DFT results

| Formula | Symmetry | System | Method | Remark | Result | expt. |
|---|---|---|---|---|---|---|
| half-Heusler SnCoTa | #216 | - | r²SCAN | - | powder d 56.6 pm/V; largest d with pump and harmonic polarised alike 77.3 pm/V; refractive index 4.402; Miller ratio 0.009 pm/V | - |
| Cd2Cu2Ba3Sb4 | #164 | - | r2SCAN+rVV10 | - | electrons per atom (filled shells, Sb 5s) 1.8; band centre from the valence band top (filled shells, Sb 5s) -9.40 eV; electrons per atom (filled shells, Sb 5p) 4.7; band centre from the valence band top (filled shells, Sb 5p) -2.47 eV | - |
| weberite-type NbNd3O7 | #62 | at T = 300 K | r²SCAN | - | median free path (heat carriers) 13 nm; median speed (heat carriers) 2.5 km/s; median lifetime (heat carriers) 5.6 ps | - |
| TiAlCa2O5 | #9 | - | r2SCAN+U | - | mean electron mass 1.10 electron masses | - |
| Li3Zn2SbO6 | C2/m | Sb vacancy, in the growth that favours it most | r2SCAN with HSE06 band edges | - | formation energy with Fermi level at valence band top (charge -1) 8.24 eV; formation energy with Fermi level at valence band top (charge -4) 14.40 eV; formation energy with Fermi level at valence band top (charge -5) 17.14 eV | - |
| baddeleyite-type hafnium(IV) oxide | - | Lu-Y pair (LuHf–YHf) | HSE | - | binding energy (positive if they attract) (Fermi level at mid-gap) -0.19 eV; binding energy (positive if they attract) (Fermi level at the conduction band's bottom) -0.19 eV; binding energy (positive if they attract) (between neutral defects) 1.09 eV | - |
| UTeO5 (uranyl tellurite) | #57 | - | r2SCAN+rVV10 | - | electrons per atom (filled shells, Te 5p) 1.8; band centre from the valence band top (filled shells, Te 5p) -4.03 eV; electrons per atom (filled shells, O 2p) 4.6; band centre from the valence band top (filled shells, O 2p) -2.53 eV | - |
| (001)-oriented SnK2Te3 surface | #64 | - | r2SCAN+rVV10 | about 0.4 eV less on a face of like energy | surface semilocal electron affinity 4.31 eV; surface semilocal ionisation energy 5.51 eV | - |
| Y2AgSn | P4/mmm | - | GGA-PBEsol | - | elastic constant C13 66.85 GPa; elastic constant C33 86.26 GPa; elastic constant C44 41.16 GPa; Drude plasma energy (mean over directions) 3.439 eV; Drude plasma energy (in the basal plane) 3.574 eV; Drude plasma energy (along c) 3.153 eV | - |
| Cu4Ni2La3 | #12 | - | r²SCAN | - | elastic constant (C11) 90.8 GPa; elastic constant (C12) 74.4 GPa; elastic constant (C13) 62.1 GPa; elastic constant (C22) 108 GPa; elastic constant (C23) 76.3 GPa; elastic constant (C33) 94.2 GPa | - |
| YCo2RuC | P4/mmm | 99Ru Mössbauer spectrum | r²SCAN | - | isomer shift against Ru metal (Ru) -0.24 mm/s; quadrupole coupling (Ru) -0.59 mm/s; field gradient Vzz (Ru) -7.62 ×10²¹ V/m²; field gradient's asymmetry (Ru) 0.00 | - |
| thortveitite-type indium digermanate | - | - | HSE | - | computed band gap 3.89 eV | band gap = 4.43 eV |
| CaSr3Se4 | #65 | - | r2SCAN+rVV10 | - | percent change of axes for 1 percent of volume (a) 0.33; percent change of axes for 1 percent of volume (b) 0.34; percent change of axes for 1 percent of volume (c) 0.33 | - |
| (001)-oriented PtPu surface | #63 | slab thickness = 4.2 Å | DFT-LDA | - | work function 3.66 eV | - |
| K2CN2 (dipotassium cyanamide) | #12 | - | r²SCAN | - | volume 17.9 Å³ per atom | - |
| Ba3TeO4Br2 | #38 | - | r²SCAN | - | bulk modulus 31 GPa | - |